When Hf6C5O (C2/m, monoclinic) is calculated with r2SCAN, the cell volume per atom is 12 Å^3/atom. We ran r2SCAN on Fr2MgF4 (I4/mmm, tetragonal) and found that its ab-plane effective electron mass is 0.39 m₀ and its electron effective mass along c is 0.37 m₀. We ran r2SCAN+rVV10 on the 119Sn Mössbauer spectrum of Al2SnSe4 (Cccm, orthorhombic) and found that its chemical isomer shift of tin relative to SnO2 or CaSnO3 is 4.01 mm/s, its nuclear quadrupole splitting of Sn is -0.26 mm/s, its Vzz(Sn) is 2.76 ×10²¹ V/m² and its asymmetry parameter η of the Sn EFG tensor is 0.90. When Hf2CrPd (P4/mmm, tetragonal) is calculated with r2SCAN + SOC, the spin magnetisation is 0.18 T. We ran r2SCAN+rVV10 with HSE06 band edges on R-3m PtCoO2(0001) on P21/m V2O5(001) (remark: this method failed a lab check: a barrier's change between two metals on one substrate) and found that its Ec − EF at the interface is 0.34 eV and its EF − Ev at the interface is 2.49 eV. When MgScRh (I4mm, tetragonal) is calculated with r2SCAN, the enthalpy of formation is -0.6 eV/atom. When antimony at the germanium position in zinc-blende Ge0.5Si0.5 (F-43m, cubic) (under the most favorable growth conditions for the defect) is calculated with r2SCAN with HSE06 band edges (remark: further charges may be stable), the formation energy ΔEf with the Fermi level at the center of the bandgap is 0.90 eV. We ran HSE06 on TaNiSb (P6_3/mmc, hexagonal) and found that its calculated band gap Eg is 0.0 eV. We ran r2SCAN+rVV10 on ordered Mg0.5Cd0.5Se (Pna2_1, orthorhombic) and found that its calculated density is 4.50 g/cm³, its energy relative to competing phases is 11 meV/atom and its cohesive energy (E_coh) is 3.23 eV/atom. We ran r2SCAN on HfZrO (P21/c) and found that its Vzz(Hf) is 5.28 ×10²¹ V/m², its asymmetry parameter η of the Hf EFG tensor is 0.68, its modulus of the hafnium nuclear quadrupole coupling e²Qq/h is 430 MHz, its highest pure quadrupole resonance frequency of hafnium is 87.6 MHz, its Vzz(Zr) is 3.37 ×10²¹ V/m² and its asymmetry parameter η of the Zr EFG tensor is 0.67. When LiCePo2 (R-3m, rhombohedral) is calculated with r2SCAN+rVV10 shifted to the HSE06 gap, the index of refraction at 589 nm for light polarized perpendicular to the c-axis is 3.64 and the refractive index along the c axis at 589 nm is 3.44. We ran r2SCAN on Ir3Au (Cmmm, orthorhombic) (fixed Pt3Au cell) and found that its bulk resistivity at room temperature is 32 μΩ·cm. When ordered W0.75Mo0.25TeSe (P3m1, trigonal) is calculated with r2SCAN+rVV10, the formation energy relative to the convex hull is 61 meV/atom, the cohesive energy (E_coh) is 4.69 eV/atom, the calculated density is 8.85 g/cm³ and the formation enthalpy with spin-orbit coupling is -0.330 eV/atom. When silicon at the phosphorus position in NaCl-type lanthanum phosphide is calculated with r2SCAN+rVV10 with HSE06 band edges, the number of unpaired electrons (q = 0) is 1. When Sc2PtGe (P2_1/m, monoclinic) is calculated with r2SCAN, the compression modulus is 112 GPa. We ran HSE06 on TiSn (P6_3/mmc, hexagonal) and found that its lowest Γ-point phonon frequency excluding acoustic modes (imaginary reported as negative) is 124.1 cm-1.